First-principles data

With r2SCAN meta-GGA, we obtain for hexagonal YRh6Sb4 (yttrium rhodium antimonide) (No. 187) an E_hull of 0.0 meV atom⁻¹, a cohesive energy per atom of 4.90 eV per atom, a DOS at the Fermi level of 0.50 per eV per atom, a bare electronic specific heat coefficient γ of 12.9 mJ/(mol K²), a volumetric mass density of 9.97 g cm⁻³ and a formation energy per atom including spin-orbit coupling of -0.628 eV per atom.